Calculated properties

When the InGaAs₂ (001) (P4̄m2) [zincblende (100)]/MgSe (100) (Fm3̄m) heterojunction is calculated with r²SCAN+rVV10 with HSE06 band edges, the hole barrier from the film into the substrate is 1.43 eV and the electron barrier from the substrate into the film is -0.546 eV.
When UAg₂K₂S₄ (space group C2/m) is calculated with r2SCAN meta-GGA, the E above hull is 0.0 meV atom⁻¹, the energy of cohesion is 3.99 eV atom⁻¹, the ρ_calc is 5.02 g cm⁻³ and the formation energy with SOC is -1.241 eV atom⁻¹.
When Sn₄Pd₂Mn (space group R3̄m) is calculated with r2SCAN meta-GGA, the Pd quadrupolar coupling magnitude is 20.5 MHz and the max. NQR freq. (Pd) is 6.14 MHz.
When nickel(II) metavanadate (space group P4₂/mnm) is calculated with r²SCAN+U (remark: has imaginary modes; without LO-TO splitting), the highest optical phonon frequency at Γ is 844 cm⁻¹.